Computed values

We ran DFT-PBEsol on CsNaH2 [R-3m] and found that its unit-cell volume (hexagonal axes, 12 atoms) is 254.9 Å³ and its volume per atom is 21.24 Å³.
We ran DFT-r2SCAN on YbMnSi [Pnma] and found that its unit-cell volume (12 atoms) is 229.4 Å³.
We ran DFT (LDA) on NbIr2Cu [P4/mmm] and found that its unit-cell volume is 55.55 Å³ and its number of formula units Z is 1.
We ran r2SCAN+U on ScTi3O6 [Cmmm] and found that its unit-cell volume (40 atoms) is 460.8 Å³.
When zirconium dioxide [C2/m] is calculated with SevenNet-0 (machine-learned potential), the unit-cell volume is 369.8 Å³, the number of atoms in the cell is 24 and the volume per atom is 15.41 Å³.
We ran r2SCAN+rVV10 on C10H12Cl2CuN4O2 [P-1] and found that its unit-cell volume (31 atoms) is 305.3 Å³.
When Ti12NiZn3 [P4/mmm] is calculated with DFT-r2SCAN, the unit-cell volume (16 atoms) is 253.3 Å³.
We ran DFT-r2SCAN on CsNaHg2P2 [Ibam] and found that its unit-cell volume (24 atoms) is 770.9 Å³ and its volume per atom is 32.12 Å³.